Simulation summary

Crystal  Space group  System  Theory  Remark  Result
cubic PbSe(100) grown on hexagonal Sc2O2S(0001)  -  -  r2SCAN+rVV10  -  work of interfacial separation 0.45 J m-2; shortest distance across the interface 2.80 angstrom; interface dipole Δ -0.07 eV
HoTiSi  P4/nmm, #129  -  DFT-r2SCAN  4f moments left out  log-log slope of magnetic moment versus volume 0.45; bulk modulus 97.2 GPa
Na4SeO5  I4  on the lattice of Na4TeO5  DFT-HSE06  -  conduction-band effective mass 0.50 m_e
tungsten sulfoselenide(0001) surface  P-6m2, #187  S-terminated, with W beneath, from the bulk band edges  r2SCAN+rVV10  -  conduction band minimum below the vacuum level 4.36 eV
LiCo3Al4  Im-3m  -  DFT-r2SCAN  -  mean E_vac for a set of vacancies 0.86 eV
BaSr4Ti5O15  P4/mmm, #123  -  r2SCAN shifted to the HSE06 gap  -  RI (long-wavelength limit) 2.24; high-frequency dielectric constant 5.03; index of refraction n for 589 nm light 2.33; optical anisotropy Δn in the long-wavelength limit 0.001; optical birefringence at 589 nm 0.002; Abbe number V_d 18
silver bismuth disulfide  R-3m, #166  electrons as charge carriers  r2SCAN + spin-orbit coupling  The undoped crystal's own electrons and holes change the coefficient by 10 μV/K or more up to 10¹⁹ per cm³ at 600 K and up to 10²⁰ at 900 K, and the second set's often at heavier doping and lower temperature too. Those values, of which some even have their sign reversed, hang on the gap, and on giving electrons and holes the same relaxation time. r2SCAN usually makes a gap too narrow. HSE06 gives these bands a gap of 0.67 eV  Seebeck coefficient at 600 K and a carrier concentration of 1e+18 cm⁻³ 4 uV/K; Seebeck coefficient at 600 K and a carrier concentration of 1e+19 cm⁻³ -278 uV/K; Seebeck coefficient at 600 K and a carrier concentration of 1e+20 cm⁻³ -147 uV/K; Seebeck coefficient at 600 K and a carrier concentration of 1e+21 cm⁻³ -63 uV/K
pyrargyrite (silver thioantimonite)  R3c, #161  hole transport  r2SCAN + spin-orbit coupling  -  Seebeck coefficient at 300 K and a carrier concentration of 1e+18 cm⁻³ 415 uV/K; Seebeck coefficient at 300 K and a carrier concentration of 1e+19 cm⁻³ 224 uV/K; Seebeck coefficient at 300 K and a carrier concentration of 1e+20 cm⁻³ 75 uV/K